crystal & symmetry & theory & remark & result \\
\hline
WZ gallium arsenide & - & r2SCAN shifted to the HSE06 gap & - & computed energy difference ΔE (absorption onset minus band gap) 0.12 eV; photon energy at which the direct absorption coefficient reaches 10 μm⁻¹ 2.78 eV; direct-transition absorption coefficient α(589 nm) 4.1 per μm; limiting efficiency of a 0.5-micrometre-thick solar cell based on the direct absorption spectrum 29.3 % \\
anti-CdCl2-type Cs2O & R-3m & r2SCAN+rVV10 shifted to the HSE06 gap & - & computed energy difference ΔE (absorption onset minus band gap) 0.68 eV; photon energy at which the direct absorption coefficient reaches 10 μm⁻¹ 3.54 eV; direct-transition absorption coefficient α(589 nm) 0.00 per μm; limiting efficiency of a 0.5-micrometre-thick solar cell based on the direct absorption spectrum 3.8 % \\
FeRh2Se4 & C2/m & r2SCAN shifted to the HSE06 gap & - & computed energy difference ΔE (absorption onset minus band gap) 0.44 eV; photon energy at which the direct absorption coefficient reaches 10 μm⁻¹ 1.12 eV; direct-transition absorption coefficient α(589 nm) 59 per μm; limiting efficiency of a 0.5-micrometre-thick solar cell based on the direct absorption spectrum 14.1 % \\
Sr6Cu3P5 & P42mc & r2SCAN+rVV10 shifted to the HSE06 gap & - & computed energy difference ΔE (absorption onset minus band gap) 0.18 eV; photon energy at which the direct absorption coefficient reaches 10 μm⁻¹ 2.08 eV; direct-transition absorption coefficient α(589 nm) 12 per μm; limiting efficiency of a 0.5-micrometre-thick solar cell based on the direct absorption spectrum 22.1 % \\
rhombohedral NaTl$_2$SbO$_6$ & R3, rhombohedral & r2SCAN shifted to the HSE06 gap & - & computed energy difference ΔE (absorption onset minus band gap) 0.64 eV; photon energy at which the direct absorption coefficient reaches 10 μm⁻¹ 2.96 eV; direct-transition absorption coefficient α(589 nm) 0.34 per μm; limiting efficiency of a 0.5-micrometre-thick solar cell based on the direct absorption spectrum 13.9 % \\
orthorhombic Na$_3$PaSe$_4$ & Cmmm, orthorhombic & r2SCAN+rVV10 shifted to the HSE06 gap & - & computed energy difference ΔE (absorption onset minus band gap) 0.21 eV; photon energy at which the direct absorption coefficient reaches 10 μm⁻¹ 2.62 eV; direct-transition absorption coefficient α(589 nm) 0.00 per μm; limiting efficiency of a 0.5-micrometre-thick solar cell based on the direct absorption spectrum 12.2 % \\
tetragonal K$_4$RhSbCl$_{12}$ & P4/mmm, tetragonal & r2SCAN+rVV10 shifted to the HSE06 gap & - & computed energy difference ΔE (absorption onset minus band gap) 0.29 eV; direct-transition absorption coefficient α(589 nm) 6.2 per μm; limiting efficiency of a 0.5-micrometre-thick solar cell based on the direct absorption spectrum 17.7 % \\
Cu2CdSnS4 & Pmn21 & r2SCAN shifted to the HSE06 gap & - & computed energy difference ΔE (absorption onset minus band gap) 0.03 eV; photon energy at which the direct absorption coefficient reaches 10 μm⁻¹ 2.24 eV; direct-transition absorption coefficient α(589 nm) 8.7 per μm; limiting efficiency of a 0.5-micrometre-thick solar cell based on the direct absorption spectrum 32.3 % \\
monoclinic Na$_2$MnS$_3$ & C2/m, monoclinic & r2SCAN shifted to the HSE06 gap & - & computed energy difference ΔE (absorption onset minus band gap) 0.30 eV; photon energy at which the direct absorption coefficient reaches 10 μm⁻¹ 1.78 eV; direct-transition absorption coefficient α(589 nm) 46 per μm; limiting efficiency of a 0.5-micrometre-thick solar cell based on the direct absorption spectrum 23.3 % \\
tetragonal CuPO$_4$ & I-4, tetragonal & r2SCAN shifted to the HSE06 gap & - & computed energy difference ΔE (absorption onset minus band gap) 0.49 eV; photon energy at which the direct absorption coefficient reaches 10 μm⁻¹ 2.30 eV; direct-transition absorption coefficient α(589 nm) 0.00 per μm; limiting efficiency of a 0.5-micrometre-thick solar cell based on the direct absorption spectrum 12.6 % \\
K2RuCl2F4 & C2/m, No. 12 & r2SCAN shifted to the HSE06 gap & - & computed energy difference ΔE (absorption onset minus band gap) 1.42 eV; photon energy at which the direct absorption coefficient reaches 10 μm⁻¹ 4.64 eV; direct-transition absorption coefficient α(589 nm) 0.00 per μm; limiting efficiency of a 0.5-micrometre-thick solar cell based on the direct absorption spectrum 2.4 % \\
tetragonal Cs$_2$Sr$_2$BiP & P4mm, tetragonal & r2SCAN+rVV10 shifted to the HSE06 gap & - & computed energy difference ΔE (absorption onset minus band gap) 0.36 eV; photon energy at which the direct absorption coefficient reaches 10 μm⁻¹ 2.36 eV; direct-transition absorption coefficient α(589 nm) 2.8 per μm; limiting efficiency of a 0.5-micrometre-thick solar cell based on the direct absorption spectrum 22.7 % \\
Na3P & P63cm & r2SCAN shifted to the HSE06 gap & - & computed energy difference ΔE (absorption onset minus band gap) 0.05 eV; photon energy at which the direct absorption coefficient reaches 10 μm⁻¹ 2.46 eV; direct-transition absorption coefficient α(589 nm) 7.7 per μm; limiting efficiency of a 0.5-micrometre-thick solar cell based on the direct absorption spectrum 30.1 % \\
hexagonal KSnAs & P6$_3$mc, hexagonal & r2SCAN+rVV10 shifted to the HSE06 gap & - & computed energy difference ΔE (absorption onset minus band gap) 0.38 eV; photon energy at which the direct absorption coefficient reaches 10 μm⁻¹ 2.24 eV; direct-transition absorption coefficient α(589 nm) 8.3 per μm; limiting efficiency of a 0.5-micrometre-thick solar cell based on the direct absorption spectrum 22.7 % \\
K4RhO4 & C2/m & r2SCAN shifted to the HSE06 gap & - & computed energy difference ΔE (absorption onset minus band gap) 0.30 eV; photon energy at which the direct absorption coefficient reaches 10 μm⁻¹ 3.35 eV; direct-transition absorption coefficient α(589 nm) 0.00 per μm; limiting efficiency of a 0.5-micrometre-thick solar cell based on the direct absorption spectrum 7.3 % \\
monoclinic Cs$_2$Ho$_2$HfTe$_6$ & C2/m, monoclinic & r2SCAN+rVV10 shifted to the HSE06 gap & 4f levels left out & computed energy difference ΔE (absorption onset minus band gap) 0.72 eV; photon energy at which the direct absorption coefficient reaches 10 μm⁻¹ 2.32 eV; direct-transition absorption coefficient α(589 nm) 0.57 per μm; limiting efficiency of a 0.5-micrometre-thick solar cell based on the direct absorption spectrum 12.3 % \\